Computed values

We ran r²SCAN on Ir1 Ru1 Y4 [P2₁/c] and found that its Ru-site Vzz is -8.07 ×10²¹ V/m², its EFG asymmetry parameter η at the Ru site is 0.10, its magnitude of e²qQ/h at the Ru site is 89.7 MHz and its highest ν_NQR(Ru) is 26.9 MHz.
We ran r²SCAN on Ag3 Ge1 Sc2 Se6 [C2/m] and found that its Sc-site Vzz is 0.43 ×10²¹ V/m², its EFG asymmetry parameter η at the Sc site is 0.23, its magnitude of e²qQ/h at the Sc site is 2.30 MHz, its highest ν_NQR(Sc) is 0.490 MHz, its Ge-site Vzz is -1.03 ×10²¹ V/m² and its EFG asymmetry parameter η at the Ge site is 0.72.
When Rb7AuO2I2 [Imm2] is calculated with r2SCAN+rVV10, the O-site Vzz is 1.55 ×10²¹ V/m², the EFG asymmetry parameter η at the O site is 0.45, the magnitude of e²qQ/h at the O site is 0.962 MHz, the highest ν_NQR(O) is 0.278 MHz, the I-site Vzz is -3.81 ×10²¹ V/m² and the EFG asymmetry parameter η at the I site is 0.77.
When Ba1 O9 Si3 Zr1 [P6̄c2] is calculated with r²SCAN, the Ba-site Vzz is 13.8 ×10²¹ V/m², the EFG asymmetry parameter η at the Ba site is 0.00, the magnitude of e²qQ/h at the Ba site is 78.5 MHz, the highest ν_NQR(Ba) is 39.3 MHz, the Zr-site Vzz is 0.074 ×10²¹ V/m² and the EFG asymmetry parameter η at the Zr site is 0.00.
We ran r2SCAN+rVV10 on Br8 Na1 Sb1 Sr2 [P2/m] and found that its Na-site Vzz is -0.65 ×10²¹ V/m², its EFG asymmetry parameter η at the Na site is 0.78, its magnitude of e²qQ/h at the Na site is 1.65 MHz, its highest ν_NQR(Na) is 0.902 MHz, its Sr-site Vzz is 1.63 ×10²¹ V/m² and its EFG asymmetry parameter η at the Sr site is 0.72.
We ran r²SCAN on Al1 In2 [I4/mcm] and found that its In-site Vzz is -3.59 ×10²¹ V/m², its EFG asymmetry parameter η at the In site is 0.17, its magnitude of e²qQ/h at the In site is 66.9 MHz, its highest ν_NQR(In) is 11.1 MHz, its Al-site Vzz is -0.72 ×10²¹ V/m² and its EFG asymmetry parameter η at the Al site is 0.00.
When Rh3Ga [Imm2] is calculated with r²SCAN, the Ga-site Vzz is 4.28 ×10²¹ V/m², the EFG asymmetry parameter η at the Ga site is 0.65, the magnitude of e²qQ/h at the Ga site is 17.7 MHz and the highest ν_NQR(Ga) is 9.45 MHz.
When Hg3SiS2F6 [P-3m1] is calculated with r2SCAN+rVV10, the F-site Vzz is 11.6 ×10²¹ V/m² and the EFG asymmetry parameter η at the F site is 0.24.
We ran r2SCAN+rVV10 on Ag2 Ca1 Cl6 K2 [C2/m] and found that its K-site Vzz is -0.56 ×10²¹ V/m², its EFG asymmetry parameter η at the K site is 0.43, its magnitude of e²qQ/h at the K site is 0.816 MHz, its highest ν_NQR(K) is 0.420 MHz, its Ag-site Vzz is 13.1 ×10²¹ V/m² and its EFG asymmetry parameter η at the Ag site is 0.62.
When Au3 Ti1 Zn5 [P6₃/mcm] is calculated with r²SCAN, the Ti-site Vzz is -2.12 ×10²¹ V/m², the EFG asymmetry parameter η at the Ti site is 0.00, the magnitude of e²qQ/h at the Ti site is 12.6 MHz and the highest ν_NQR(Ti) is 2.71 MHz.
When Cu1 Li3 S2 [Ibam] is calculated with r²SCAN, the Cu-site Vzz is -10.2 ×10²¹ V/m², the EFG asymmetry parameter η at the Cu site is 0.19, the magnitude of e²qQ/h at the Cu site is 54.4 MHz, the highest ν_NQR(Cu) is 27.4 MHz, the S-site Vzz is 4.33 ×10²¹ V/m² and the EFG asymmetry parameter η at the S site is 0.06.
When Ba4YCuW2O12 [P4/mmm] is calculated with r²SCAN, the Cu-site Vzz is 1.56 ×10²¹ V/m², the EFG asymmetry parameter η at the Cu site is 0.00, the magnitude of e²qQ/h at the Cu site is 8.31 MHz and the highest ν_NQR(Cu) is 4.16 MHz.